DFT results

fluorite-type vanadium dihydride (VH2); PET-OMAD-S (machine-learned potential); lowest ω_opt(Γ) (< 0 if imaginary): 1238 cm-1; linear CTE α_avg (300 K): 10.12 ppm/°C; Gruneisen gamma at room temperature: 2.039; heat capacity Cp at room temperature: 27.447 J/(mol K); entropy at 298.15 K: 29.445 J/(mol K)
cubic titanium monocarbide (TiC); PBEsol; linear CTE α_avg (300 K): 5.493 ppm/°C; Gruneisen gamma at room temperature: 1.542; heat capacity Cp at room temperature: 34.24 J/(mol K); entropy at 298.15 K: 24.18 J/(mol K) [lab value: linear thermal expansion coefficient = 7.4 10⁻⁶/K (B1 (NaCl), MC_x), heat capacity = 33.8 J/(mol K) (NaCl type), standard entropy = 24.27 J/(mol K) (298 K)]